Computed values

Calculations on GePdPt (No. 129) with r2SCAN meta-GGA yield a cell volume (6 atoms) of 95.34 Å³. With r2SCAN meta-GGA, we obtain for CoNi<sub>5</sub>V (No. 8) a unit-cell volume (Z = 2) of 151.2 Å³. With PET-OMat-S (machine-learned potential), we obtain for CoMn<sub>3</sub>Ni<sub>7</sub>Pt (No. 25) a cell volume V (Z = 1) of 140.1 Å³. With BEEF-vdW, we obtain for Sn (No. 69) a unit cell volume of 115.2 Å³, a number of atoms in the cell of 4 and a volume per atom of 28.80 Å³. With r2SCAN meta-GGA, we obtain for Co<sub>7</sub>Ni (No. 225) a conventional cell volume of 344.0 Å³ and a number of atoms in the cell of 32. With PET-OMAD-S (machine-learned potential), we obtain for BMn<sub>2</sub> (No. 140) a volume of the conventional unit cell of 101.9 Å³ and a number of formula units Z of 4. With GGA-PBEsol, we obtain for Al<sub>3</sub>C<sub>2</sub>NTi<sub>6</sub> (No. 182) a unit cell volume of 320.9 Å³ and a number of formula units Z of 2. With GGA-PBEsol, we obtain for CoNiSi<sub>4</sub> (No. 123) a unit-cell volume (Z = 1) of 75.83 Å³. Calculations on delafossite CoO<sub>2</sub>Pt with PET-OMAD-S (machine-learned potential) yield a unit cell volume (hexagonal axes, Z = 3) of 120.8 Å³ and a volume per atom of 10.07 Å³. Calculations on CInZr<sub>2</sub> (No. 160) with GGA-PBEsol yield a conventional cell volume (hexagonal axes) of 214.9 Å³ and a number of formula units Z of 3. Calculations on WMo2VO8 (P2/m) with r2SCAN meta-GGA yield a volume of the conventional unit cell (Z = 1) of 128.1 Å³ and a volume per atom of 10.68 Å³. Calculations on CsLu<sub>2</sub>O<sub>4</sub>Rb (No. 187) with r2SCAN+rVV10 yield a cell volume V of 134.4 Å³ and a number of formula units Z of 1. With r2SCAN-L, we obtain for GeSi<sub>2</sub>Sn (No. 10) a conventional cell volume of 193.3 Å³ and a number of formula units Z of 2. Calculations on γ-O<sub>3</sub>W with GGA-PBE yield a unit cell volume (32 atoms) of 459.3 Å³. Calculations on Au<sub>2</sub>In<sub>4</sub>Ni (No. 166) with PET-OMat-S (machine-learned potential) yield a volume of the unit cell (hexagonal axes) of 468.2 Å³ and a number of formula units Z of 3. With PET-OMat-S (machine-learned potential), we obtain for Ca<sub>2</sub>MgS<sub>3</sub> (No. 164) a unit cell volume of 128.5 Å³ and a number of formula units Z of 1. With r2SCAN+U, we obtain for BiKO<sub>6</sub>Ti<sub>2</sub> (No. 25) a unit cell volume of 130.4 Å³ and a number of atoms in the cell of 10. Calculations on LaNaO<sub>6</sub>TiZr (No. 10) with r2SCAN meta-GGA yield a unit cell volume of 126.3 Å³ and a number of formula units Z of 1. With GGA-PBEsol, we obtain for GeHfO4 (P-421m) a volume of the unit cell of 130.5 Å³ and a number of atoms in the cell of 12. With DFT-LDA, we obtain for HfN<sub>6</sub>Ti<sub>5</sub> (No. 12) a unit cell volume of 227.5 Å³, a number of formula units Z of 2 and a volume per atom of 9.477 Å³. Calculations on HfNbS<sub>3</sub> (No. 12) with r2SCAN meta-GGA yield a unit cell volume of 386.0 Å³ and a number of atoms in the cell of 20. With r2SCAN meta-GGA, we obtain for ordered Mg<sub>0.5</sub>Cd<sub>0.5</sub>O (No. 141) a conventional cell volume (16 atoms) of 181.8 Å³. Calculations on AuHfHgLi<sub>3</sub> (No. 156) with GGA-PBEsol yield a unit cell volume of 107.8 Å³, a number of atoms in the cell of 6 and a volume per atom of 17.97 Å³. With PET-OMat-S (machine-learned potential), we obtain for Hf2TaTiO8 (C222) a unit cell volume (24 atoms) of 322.9 Å³ and a volume per atom of 13.46 Å³. With r2SCAN meta-GGA, we obtain for N<sub>4</sub>NaTaTi<sub>2</sub> (No. 160) a unit-cell volume (hexagonal axes, Z = 3) of 255.4 Å³. With PET-OMat-S+D3(BJ) (machine-learned potential), we obtain for In<sub>3</sub>Sb<sub>3</sub>SeTe<sub>8</sub> (No. 8) a unit cell volume (30 atoms) of 899.9 Å³ and a volume per atom of 30.00 Å³. Calculations on Pb4C3Ge (P-4m2) with r2SCAN meta-GGA yield a unit cell volume of 174.6 Å³, a number of formula units Z of 1 and a volume per atom of 21.82 Å³. With GGA-PBE, we obtain for O<sub>7</sub>TaY<sub>3</sub> (No. 67) a unit cell volume (44 atoms) of 576.5 Å³. With r2SCAN+rVV10, we obtain for ordered In<sub>0.25</sub>Ga<sub>0.75</sub>BO<sub>3</sub> (No. 155) a volume of the conventional unit cell (hexagonal axes) of 559.2 Å³, a number of atoms in the cell of 60 and a volume per atom of 9.320 Å³. With GGA-PBEsol, we obtain for RbIrS2 (P-3m1) a unit-cell volume of 83.73 Å³ and a number of formula units Z of 1. With PET-OMat-S (machine-learned potential), we obtain for Pd8AuZn2 (C2/m) a cell volume V (22 atoms) of 336.1 Å³. Calculations on Bi<sub>2</sub>CsO<sub>5</sub>Rb (No. 1) with GGA-PBEsol yield a volume of the unit cell of 204.1 Å³ and a number of atoms in the cell of 9.